Simulation summary

| compound | symmetry | functional | remark | result |
|---|---|---|---|---|
| Sb₂AlAs₃ | P3̄m1 | rSCAN | - | volume of the unit cell 134.5 Å³; number of atoms in the cell 6 |
| rock-salt InP | Fm-3m | DFT-PBEsol | - | volume of the unit cell (Z = 4) 162.2 Å³; volume per atom 20.28 Å³ |
| VMo₂Mn₃ | P4/mmm | DFT (r2SCAN) | doubtful: the cells may be in different spin or electronic states, so their differences needn't come from the stated change | volume of the unit cell 83.89 Å³; number of formula units Z 1 |
| CaLaRhCu | Amm2 | DFT-PBEsol | - | volume of the unit cell 180.7 Å³; number of formula units Z 2 |
| CsYTlInI₆ | R3 | DFT (r2SCAN) | - | volume of the unit cell (hexagonal axes) 1503 Å³; number of atoms in the cell 30 |
| Ba₄HfSnO₈ | Cmmm | PET-MAD-S 1.6 (machine-learned potential) | - | volume of the unit cell (Z = 2) 463.0 Å³ |
| WSnTeSe₃ | C2/m | PET-OMAD-S (machine-learned potential) | - | volume of the unit cell (24 atoms) 648.3 Å³ |
| MgCo₆Ge₃Si₃ | P6̄m2 | DFT-PBE | - | volume of the unit cell 163.5 Å³; number of formula units Z 1 |
| CaS | P63/mmc | DFT-PBEsol | - | volume of the unit cell (4 atoms) 90.67 Å³ |
| Bi4AsSe4Br | C2/m | PBE+D3(BJ) | - | volume of the unit cell 568.4 Å³; number of atoms in the cell 20 |
| MnP-type NiSi | Pnma | PET-MAD-S 1.6 (machine-learned potential) | - | volume of the unit cell 95.49 Å³; number of formula units Z 4 |
| YNi₃Pt₂ | P6/mmm | DFT (r2SCAN) | - | volume of the unit cell (Z = 1) 92.04 Å³ |
| Mn₃Sb₄ | C2/m | DFT-PBE | - | volume of the unit cell 300.4 Å³; number of atoms in the cell 14 |
| NbPtS₄ | P2/m | PBE+D3(BJ) | - | volume of the unit cell (6 atoms) 112.7 Å³ |
| Ag₅CuIn₂ | Pmm2 | PW91 | - | volume of the unit cell (Z = 1) 148.2 Å³ |
| W₆Ir₅Pt | Pmm2 | DFT-PBE | - | volume of the unit cell 181.2 Å³; number of formula units Z 1 |
| Sr₃Ga₈ | Immm | DFT (r2SCAN) | - | volume of the unit cell (22 atoms) 513.3 Å³; volume per atom 23.33 Å³ |
| GeInSbS₄ | I4̄m2 | PET-MAD-S 1.6 (machine-learned potential) | - | volume of the unit cell (Z = 2) 313.8 Å³ |
| C6H10N8O5 | P-1 | r²SCAN+rVV10 | - | volume of the unit cell (58 atoms) 495.9 Å³ |
| BaPtAuGe₂ | I4̄m2 | optPBE-vdW | - | volume of the unit cell 233.3 Å³; number of atoms in the cell 10; volume per atom 23.33 Å³ |
| MoCu₃ | Pm3̄m | PET-OMat-S (machine-learned potential) | not the ground state | volume of the unit cell (Z = 1) 52.65 Å³ |
| BaTh₂RhIr₂ | Cmcm | DFT-PBE | - | volume of the unit cell 616.3 Å³; number of atoms in the cell 24; volume per atom 25.68 Å³ |
| C₁₄H₁₂F₂N₄S₂ | P1̄ | r²SCAN+rVV10 | - | volume of the unit cell (Z = 2) 686.1 Å³; volume per atom 10.09 Å³ |
| SnGeTe₃S | P1 | PET-MAD-S 1.6+D3(BJ) (machine-learned potential) | - | volume of the unit cell 195.1 Å³; number of formula units Z 1 |